Within SevenNet-l3i5 (machine-learned potential), lanthanum oxide (LaO2) (No. 141) is found to have a structural energy difference relative to the C2/m form of 419.1 meV atom⁻¹.
LiLa2AuO2Te2 (No. 115) (constrained to the LiLa2AuO2Se2 lattice) was studied in DFT (PBEsol), where its lowest optical phonon frequency at Γ (imaginary shown as negative) equals 50.32 cm^-1.
Within HSE06 hybrid DFT, Na2V3O5(PO4)2 (No. 56) is found to have a max. abs. magnetic moment per V atom (within atomic spheres) of 0.67 Bohr magnetons.
rubidium magnesium neptunium sulfide (Rb3Mg2NpS6) (No. 12) was studied in r²SCAN+rVV10, where its hole effective mass along a direction 13° from [10−1] equals 7.1 m_0, its effective hole mass parallel to b equals 7.7 m_0 and its hole mass 20° off the bc-plane normal equals 19 m_0.